Calculated properties

Formula & Space group & Theory & Result \\
\hline
Ni2ZnGe & P4/mmm, #123 & DFT (r2SCAN) & stiffness coefficient c11 273 GPa; stiffness coefficient c12 86.1 GPa; stiffness coefficient c13 167 GPa; stiffness coefficient c33 182 GPa; stiffness coefficient c44 87.8 GPa; stiffness coefficient c66 21.7 GPa \\
FeCo4Ni7 & P-1, #2 & DFT (r2SCAN) & stiffness coefficient c11 400 GPa; stiffness coefficient c12 149 GPa; stiffness coefficient c13 104 GPa; stiffness coefficient c22 370 GPa; stiffness coefficient c23 123 GPa; stiffness coefficient c33 417 GPa \\
HgBeS2 & Pna2_1, #33 & DFT (r2SCAN) & stiffness coefficient c44 30.5 GPa; stiffness coefficient c55 28.0 GPa; stiffness coefficient c66 34.3 GPa \\
Zn3V9O16 & C2, #5 & r²SCAN+U & stiffness coefficient c11 268 GPa; stiffness coefficient c12 153 GPa; stiffness coefficient c13 153 GPa; stiffness coefficient c22 265 GPa; stiffness coefficient c23 153 GPa; stiffness coefficient c33 261 GPa \\
ErOs2 & P63/mmc & DFT (r2SCAN) & stiffness coefficient c11 299 GPa; stiffness coefficient c12 203 GPa; stiffness coefficient c13 205 GPa; stiffness coefficient c33 275 GPa; stiffness coefficient c44 58.5 GPa \\
strontium dioxide & C2/c, #15 & DFT (r2SCAN) & stiffness coefficient c11 147 GPa; stiffness coefficient c12 59.3 GPa; stiffness coefficient c13 69.0 GPa; stiffness coefficient c22 94.1 GPa; stiffness coefficient c23 28.8 GPa; stiffness coefficient c33 115 GPa \\
sulfur monobromide & Aea2, #41 & r²SCAN+rVV10 & stiffness coefficient c44 5.6 GPa; stiffness coefficient c55 10.1 GPa; stiffness coefficient c66 8.8 GPa \\
AgAuF6 & R-3, #148 & DFT (r2SCAN) & stiffness coefficient c15 -2.9 GPa \\
Sr2Ni3IrGe4 & P-4m2, #115 & DFT (r2SCAN) & stiffness coefficient c11 158 GPa; stiffness coefficient c13 80.7 GPa; stiffness coefficient c33 139 GPa; stiffness coefficient c44 70.9 GPa \\
LaYAg2Sb4 & P4mm & r²SCAN+rVV10 & stiffness coefficient c11 125 GPa; stiffness coefficient c12 59.7 GPa; stiffness coefficient c13 50.3 GPa; stiffness coefficient c33 86.5 GPa; stiffness coefficient c44 36.2 GPa; stiffness coefficient c66 53.6 GPa \\
Cu3Bi & Pm-3m, #221 & DFT (r2SCAN) & stiffness coefficient c11 148 GPa; stiffness coefficient c12 81.0 GPa; stiffness coefficient c44 22.8 GPa \\
Ba6Rh2Te & P-31m, #162 & DFT (r2SCAN) & stiffness coefficient c11 31.8 GPa; stiffness coefficient c12 18.2 GPa; stiffness coefficient c13 12.5 GPa; stiffness coefficient c33 27.6 GPa; stiffness coefficient c44 7.1 GPa; stiffness coefficient c15 -3.4 GPa \\
C10H18CaCl2N2O4 & P21/c & r²SCAN+rVV10 & stiffness coefficient c46 -0.7 GPa \\
CaZn(SO4)2 & C2/m, #12 & DFT (r2SCAN) & stiffness coefficient c44 51.9 GPa; stiffness coefficient c55 37.0 GPa; stiffness coefficient c66 27.6 GPa; stiffness coefficient c15 -15.4 GPa; stiffness coefficient c25 2.1 GPa; stiffness coefficient c35 3.5 GPa \\
BaPt(AsO4)2 & C2/m & DFT (r2SCAN) & stiffness coefficient c44 37.4 GPa; stiffness coefficient c55 37.1 GPa; stiffness coefficient c66 30.6 GPa; stiffness coefficient c15 -12.1 GPa; stiffness coefficient c25 -17.5 GPa; stiffness coefficient c35 -22.2 GPa \\
LaAg3In2 & Cmmm, #65 & DFT (r2SCAN) & stiffness coefficient c11 120 GPa; stiffness coefficient c12 53.5 GPa; stiffness coefficient c13 44.5 GPa; stiffness coefficient c22 121 GPa; stiffness coefficient c23 57.4 GPa; stiffness coefficient c33 145 GPa \\
Zr2CSe & R3m, #160 & DFT (r2SCAN) & stiffness coefficient c11 293 GPa; stiffness coefficient c12 79.8 GPa; stiffness coefficient c13 95.2 GPa; stiffness coefficient c33 313 GPa; stiffness coefficient c44 124 GPa; stiffness coefficient c14 -2.1 GPa \\
Na(H3PO4)(H2PO4) & P21/c & DFT (r2SCAN) & stiffness coefficient c44 13.5 GPa; stiffness coefficient c55 11.6 GPa; stiffness coefficient c66 12.5 GPa; stiffness coefficient c15 2.7 GPa; stiffness coefficient c25 -1.2 GPa; stiffness coefficient c35 -5.2 GPa \\
Sr2In3Ge2 & C2/m, #12 & DFT (r2SCAN) & stiffness coefficient c11 78.2 GPa; stiffness coefficient c12 31.5 GPa; stiffness coefficient c13 20.9 GPa; stiffness coefficient c22 62.2 GPa; stiffness coefficient c23 30.5 GPa; stiffness coefficient c33 68.1 GPa \\
TaNi2Ir & Amm2, #38 & DFT (r2SCAN) & stiffness coefficient c11 485 GPa; stiffness coefficient c12 168 GPa; stiffness coefficient c13 179 GPa; stiffness coefficient c22 459 GPa; stiffness coefficient c23 196 GPa; stiffness coefficient c33 456 GPa \\